DFT results

Within PBEsol, monoclinic NbMo (space group P2/m) is found to have a unit cell volume of 97.66 Å³ and a number of atoms in the cell of 6.
Within r2SCAN+U, Bi4Cr3RhO12 (space group R3) is found to have a unit cell volume (hexagonal axes) of 726.0 Å³ and a number of formula units Z of 3.
Within r2SCAN, orthorhombic SrHfS₃ (strontium hafnium sulfide) (space group Pmc2₁) is found to have a unit cell volume (10 atoms) of 235.7 Å³ and a volume per atom of 23.57 Å³.
hexagonal SrMg₃Pd₂ (space group P6/mmm) was studied in r2SCAN, where its unit cell volume equals 394.6 Å³ and its number of formula units Z equals 3.
MgO (space group R-3m) was studied in PET-MAD-S 1.6 (machine-learned potential), where its unit cell volume (hexagonal axes, 48 atoms) equals 449.4 Å³.
orthorhombic Mo₈AlCdGe₂C₄ (space group Imm2) was studied in r2SCAN, where its unit cell volume (Z = 2) equals 434.2 Å³ and its volume per atom equals 13.57 Å³.
Within r2SCAN, SrBePH (space group P3m1) is found to have a unit cell volume of 61.24 Å³ and a number of formula units Z of 1.
hexagonal GdPt₅ (space group P6/mmm) was studied in PET-OMat-S (machine-learned potential), where its unit cell volume (Z = 1) equals 110.8 Å³.
Within r2SCAN, rhombohedral Y₂AgZn₁₆ (space group R3m) is found to have a unit cell volume (hexagonal axes, 57 atoms) of 890.3 Å³.
Within r2SCAN+D3(BJ)-ATM, tetragonal Cd₂SiO₄ (cadmium orthosilicate) (space group I4̄2m) is found to have a unit cell volume of 212.4 Å³, a number of formula units Z of 2 and a volume per atom of 15.17 Å³.
Within r2SCAN, PtGe2 (space group Pnnm) is found to have a unit cell volume of 106.4 Å³ and a number of formula units Z of 2.
Zr2TiCu3 (space group P63/mmc) was studied in r2SCAN, where its unit cell volume (12 atoms) equals 191.8 Å³ and its volume per atom equals 15.98 Å³.
MoTc4AlSi2 (space group I4/mcm) was studied in r2SCAN, where its unit cell volume (32 atoms) equals 439.0 Å³ and its volume per atom equals 13.72 Å³.
Within rev-vdW-DF2, monoclinic SnGe₃Se₂Te₂ (space group Pm) is found to have a unit cell volume of 213.7 Å³, a number of formula units Z of 1 and a volume per atom of 26.71 Å³.
Within PET-OMAD-S+D3(BJ) (machine-learned potential), rhombohedral AlGaN₂ (space group R3̄m) is found to have a unit cell volume (hexagonal axes) of 104.2 Å³ and a number of formula units Z of 3.
auricupride (Cu₃Au) was studied in r2SCAN+rVV10, where its unit cell volume (Z = 1) equals 51.36 Å³.